At the r2SCAN level, Sn$_{6}$Nb$_{6}$Sr in No. 191 shows an Im ε$_{inter}$ at ħω = 0.5 eV of 51, an Im ε$_{inter}$ at ħω = 0.75 eV of 55, an Im ε$_{inter}$ at ħω = 1 eV of 37, an Im ε$_{inter}$ at ħω = 1.25 eV of 28, an Im ε$_{inter}$ at ħω = 1.5 eV of 25 and an Im ε$_{inter}$ at ħω = 2 eV of 18.

At the r2SCAN level, In$_{2}$MgCa$_{2}$ in No. 12 shows an Im ε$_{inter}$ at ħω = 3 eV of 8.6 and an Im ε$_{inter}$ at ħω = 5 eV of 4.7.